[PET-OMAD-S (machine-learned potential)] BeCdGe2P4 [I-4, no. 82]: unit cell volume (Z = 2) = 313.4 Å³
[r²SCAN+U] SrCr4O6 [P21/m, no. 11]: unit cell volume (44 atoms) = 535.0 Å³